DFT results

PbSnSeTe (Amm2); rVV10; unit-cell volume (8 atoms): 253.1 Å³; volume per atom: 31.64 Å³
ZnAgSr₂ (Pm); r2SCAN meta-GGA; volume of the conventional unit cell (Z = 1): 126.5 Å³
Ga₂AlCuLa (Fmm2); GGA-PBEsol; conventional cell volume (Z = 4): 375.4 Å³; volume per atom: 18.77 Å³
SbGaSeTe2 (R3m); PBE+D3(BJ); unit-cell volume (hexagonal axes, 15 atoms): 405.0 Å³; volume per atom: 27.00 Å³
Sc5Si3 (I4/mcm); GGA-PBEsol; conventional cell volume: 595.6 Å³; number of formula units Z: 4
BiSc₅Se₄ (Immm); SevenNet-0 (machine-learned potential); unit-cell volume (20 atoms): 442.5 Å³; volume per atom: 22.12 Å³
Al₂GaP₃ (P3m1); GGA-PBE; volume of the unit cell: 125.3 Å³; number of atoms in the cell: 6; volume per atom: 20.89 Å³
Ga₂Fr₂As₂O (C2/m); HSE06 hybrid DFT; cell volume: 390.8 Å³; number of formula units Z: 2
Sn₆V₅NbY (Cmm2); r2SCAN meta-GGA; unit-cell volume: 493.2 Å³; number of formula units Z: 2
Ag2P2O7 (C2/m); MACE-MPA-0 (machine-learned potential); conventional cell volume: 302.6 Å³; number of formula units Z: 2; volume per atom: 13.75 Å³
Mo₂W (Cmmm); GGA-PBEsol; volume of the conventional unit cell (12 atoms): 185.4 Å³
galena (lead monosulfide); DFT-LDA; unit cell volume (Z = 4): 200.7 Å³; volume per atom: 25.08 Å³